{"formula": "elpasolite Cs₂LiYBr₆", "xc": "r²SCAN+rVV10", "unit cell volume (Z = 4) [Å³]": 1317, "volume per atom [Å³]": 32.92}
{"formula": "Ir₂Ni", "sg": "P-3m1", "xc": "N12", "cell volume V (3 atoms) [Å³]": 39.14}
{"formula": "C₁₈H₁₀Br₂Cl₄N₂", "sg": "P2₁/c", "xc": "r²SCAN+rVV10", "unit cell volume [Å³]": 908.6, "number of formula units Z": 2}
{"formula": "W4SeS7", "sg": "Cm", "xc": "PBE+D3(BJ)", "volume of the unit cell (24 atoms) [Å³]": 425.4}
{"formula": "CsCl-type SiCo", "sg": "Pm-3m", "xc": "PET-OMat-S (machine-learned potential)", "unit cell volume (Z = 1) [Å³]": 21.60}
{"formula": "rock-salt NaBr", "sg": "Fm-3m", "xc": "PBE+D3", "unit cell volume [Å³]": 210.4, "number of formula units Z": 4}
{"formula": "Ag2ReCl6", "sg": "Fm-3m", "xc": "PBEsol", "volume of the unit cell (36 atoms) [Å³]": 809.4}
{"formula": "AgHF₂", "sg": "R-3m", "xc": "PET-MAD-S 1.6 (machine-learned potential)", "unit-cell volume (hexagonal axes, 12 atoms) [Å³]": 166.2}
{"formula": "HfZr₂N₃", "sg": "Immm", "xc": "PBEsol", "cell volume (12 atoms) [Å³]": 139.8}
{"formula": "MgNiSn₂", "sg": "Cmmm", "xc": "r2SCAN", "volume of the conventional unit cell (Z = 2) [Å³]": 169.1}
{"formula": "VMoO5", "sg": "P4/n", "xc": "r²SCAN+U+rVV10", "conventional cell volume (Z = 2) [Å³]": 177.2, "volume per atom [Å³]": 12.66}
{"formula": "CdPt₂In", "sg": "Pmm2", "xc": "BLYP", "remark": "doubtful", "unit-cell volume [Å³]": 77.09, "number of atoms in the cell": 4, "volume per atom [Å³]": 19.27}
{"formula": "Sr₅VSb₄", "sg": "R3", "xc": "r2SCAN", "unit-cell volume (hexagonal axes) [Å³]": 3009, "number of formula units Z": 9}
{"formula": "LiCoP₂O₇", "sg": "P1", "xc": "r²SCAN+U", "conventional cell volume [Å³]": 114.1, "number of atoms in the cell": 11, "volume per atom [Å³]": 10.37}
{"formula": "SrMgGeF₆", "sg": "Pmn2₁", "xc": "r²SCAN+rVV10", "unit cell volume (18 atoms) [Å³]": 251.6}
{"formula": "In₂HfBr₆", "sg": "Fm-3m", "xc": "r2SCAN", "volume of the conventional unit cell (Z = 4) [Å³]": 1175}
{"formula": "Cd₂OTe", "sg": "I-42d", "xc": "r2SCAN", "cell volume (Z = 4) [Å³]": 383.7}
{"formula": "SnGeS2", "sg": "Cm", "xc": "LDA", "unit-cell volume [Å³]": 168.1, "number of atoms in the cell": 8}
{"formula": "HfSeTe", "sg": "P3m1", "xc": "LDA", "cell volume [Å³]": 76.04, "number of atoms in the cell": 3, "volume per atom [Å³]": 25.35}
{"formula": "Nb₈Re", "sg": "I4/mmm", "xc": "vdW-DF3-opt2", "unit cell volume [Å³]": 311.9, "number of atoms in the cell": 18}
{"formula": "ZnBi₂Te", "sg": "R3m", "xc": "r²SCAN+D3(BJ)", "cell volume (hexagonal axes, Z = 3) [Å³]": 402.6}
{"formula": "TiO(SO₃)", "sg": "R-3m", "xc": "r²SCAN+U+rVV10", "unit cell volume (hexagonal axes) [Å³]": 523.4, "number of formula units Z": 6}
{"formula": "NaCuP", "sg": "P6₃/mmc", "xc": "r2SCAN", "unit cell volume (Z = 2) [Å³]": 111.6}
{"formula": "Ga₂InBAs₄", "sg": "Pm", "xc": "GFN1-xTB (tight binding)", "cell volume V [Å³]": 169.4, "number of atoms in the cell": 8}
{"formula": "CdZn₃S₄", "sg": "Pmn2₁", "xc": "PET-MAD-S 1.6 (machine-learned potential)", "unit cell volume [Å³]": 335.2, "number of formula units Z": 2, "volume per atom [Å³]": 20.95}
{"formula": "Si₅B₂Se", "sg": "I-42m", "xc": "PBE", "volume of the conventional unit cell (16 atoms) [Å³]": 264.2}
{"formula": "HgAuTe₂", "sg": "P2₁/c", "xc": "r²SCAN+rVV10", "conventional cell volume (8 atoms) [Å³]": 218.2, "volume per atom [Å³]": 27.28}
{"formula": "GaIn₃N₄", "sg": "R-3m", "xc": "PET-MAD-S 1.6 (machine-learned potential)", "volume of the conventional unit cell (hexagonal axes, 24 atoms) [Å³]": 283.0}
{"formula": "MgRh₂NiC", "sg": "P4/mmm", "xc": "PBEsol", "cell volume (Z = 1) [Å³]": 60.82}
{"formula": "ZrTi₃O₈", "sg": "C222", "xc": "PET-MAD-S 1.6+D3(BJ) (machine-learned potential)", "cell volume [Å³]": 288.3, "number of atoms in the cell": 24, "volume per atom [Å³]": 12.01}
{"formula": "Rb₃AuI₂", "sg": "Immm", "xc": "HSE03", "unit cell volume (Z = 2) [Å³]": 597.8}
{"formula": "Fe₇As₁₆", "sg": "C2/m", "xc": "r2SCAN", "volume of the unit cell [Å³]": 725.0, "number of formula units Z": 2}